r2SCAN meta-GGA predicts that the V_Te× defect in Ti6PtTe2 [P-62m] (cell size N_atoms = 27) has an average nearest-neighbor outward relaxation at the defect site of -0.019 angstrom and a maximum atomic displacement in the host lattice of 0.166 angstrom.
r2SCAN+D3(BJ) predicts that the V_Br× defect (3-fold site) in Sc2Br2Cl [C2/m] (cell size N_atoms = 30) has an average nearest-neighbor outward relaxation at the defect site of -0.005 angstrom and a maximum atomic displacement in the host lattice of 0.083 angstrom.
r2SCAN meta-GGA predicts that the V_Rh× defect (site 2 of 2) in RuRh3Al4 [Pmmm] (cell size N_atoms = 32) has an average nearest-neighbor outward relaxation at the defect site of -0.057 angstrom and a maximum atomic displacement in the host lattice of 0.062 angstrom.
r2SCAN meta-GGA gives the Hf_Mg× defect in MgSc2Hf [P4/mmm] (cell size N_atoms = 48) an average nearest-neighbor outward relaxation at the defect site of -0.035 angstrom and a maximum atomic displacement in the host lattice of 0.039 angstrom.
r2SCAN meta-GGA gives the V_Nb× defect in Nb6RuAu [Pm-3] (cell size N_atoms = 32) an average nearest-neighbor outward relaxation at the defect site of -0.023 angstrom and a maximum atomic displacement in the host lattice of 0.160 angstrom.
HSE06 hybrid DFT gives the Mn_Ca× defect in Ca2MnWN4 [Pmn2_1] (cell size N_atoms = 32) an average nearest-neighbor outward relaxation at the defect site of -0.166 angstrom and a maximum atomic displacement in the host lattice of 0.219 angstrom.
r2SCAN meta-GGA predicts that the V_Ge× defect (site 1 of 7) in SnGe13 [Imm2] (cell size N_atoms = 28) has an average nearest-neighbor outward relaxation at the defect site of -0.567 angstrom and a maximum atomic displacement in the host lattice of 2.219 angstrom.
r2SCAN meta-GGA predicts that the V_Sn× defect in ordered Sn0.25Si0.75 [C2/m] (cell size N_atoms = 32) has an average nearest-neighbor outward relaxation at the defect site of -0.337 angstrom and a maximum atomic displacement in the host lattice of 0.704 angstrom.
r2SCAN meta-GGA gives the V_Te× defect (site 4 of 5) in MgHg3ZnTe5 [Cm] (cell size N_atoms = 30) an average nearest-neighbor outward relaxation at the defect site of -0.385 angstrom and a maximum atomic displacement in the host lattice of 0.827 angstrom.
r2SCAN meta-GGA predicts that the V_P× defect (site 1 of 2) in ZrP [R3m] (cell size N_atoms = 28) has an average nearest-neighbor outward relaxation at the defect site of 0.076 angstrom and a maximum atomic displacement in the host lattice of 0.140 angstrom.
r2SCAN meta-GGA gives the V_Cu× defect (next to 10 Zn) in MgCu3Zn9 [P-1] (cell size N_atoms = 26) an average nearest-neighbor outward relaxation at the defect site of -0.046 angstrom and a maximum atomic displacement in the host lattice of 0.113 angstrom.
r2SCAN meta-GGA gives a neutral Sr-on-Bi antisite in SrAuBiSe3 [P21/m] (24-atom cell) an average nearest-neighbor outward relaxation at the defect site of 0.044 angstrom and a maximum atomic displacement in the host lattice of 0.230 angstrom.